formula; symmetry; method; result
monoclinic Co₂La₃Ge₄; C2/m, No. 12; r2SCAN; "mean atoms-in-molecules (AIM) charge on La 1.51 e; mean atoms-in-molecules (AIM) charge on Co -0.46 e; mean atoms-in-molecules (AIM) charge on Ge -0.90 e"
tetragonal TcCsF₈; P4/nmm, No. 129; r2SCAN; "mean atoms-in-molecules (AIM) charge on Cs 0.97 e; mean atoms-in-molecules (AIM) charge on Tc 3.12 e; mean atoms-in-molecules (AIM) charge on F -0.51 e"
triclinic C₁₈H₂₈CoF₆O₆; P1̄, No. 2; r2SCAN+rVV10; "mean atoms-in-molecules (AIM) charge on Co 1.48 e; mean atoms-in-molecules (AIM) charge on H 0.07 e; mean atoms-in-molecules (AIM) charge on C 0.44 e; mean atoms-in-molecules (AIM) charge on O -1.21 e; mean atoms-in-molecules (AIM) charge on F -0.68 e"
CsHTe; Amm2; r2SCAN+rVV10; "mean atoms-in-molecules (AIM) charge on Cs 0.77 e; mean atoms-in-molecules (AIM) charge on H -0.02 e; mean atoms-in-molecules (AIM) charge on Te -0.74 e"